Calculated properties

LDA predicts that BaGeC (Cmcm) has a net moment per formula unit of 0.00 μB. r2SCAN predicts that Y3Si5 (P-62c) has a net moment per formula unit of 0.00 μB. HSE06 predicts that MoPt2S4Te2 (C2/m) (remark: another spin order may be lower) has a net moment per formula unit of 2.00 μB. r2SCAN predicts that Ti4Nb4Al (Fmmm) has a net moment per formula unit of 0.00 μB. r2SCAN predicts that LiFe5O4F8 (Cmmm) (remark: other calculations of this phase find no net moment) has a net moment per formula unit of 5.00 μB. PBEsol gives BaSrPbRuO6 (F-43m) (remark: not the ground state) a net moment per formula unit of 3.16 μB. HSE06+D3(BJ) gives WV2S4Se2 (P3m1) a net moment per formula unit of 2.03 μB. r2SCAN predicts that Y3ThGe3 (R3c) has a net moment per formula unit of 0.00 μB.